First-principles data

GdAlO3 perovskite by r2SCANh => unit cell volume 206.2 Å³, number of formula units Z 4
ZrFeRu4Ge2 in I41/amd, No. 141 by r2SCAN+rVV10 => unit-cell volume 450.9 Å³, number of atoms in the cell 32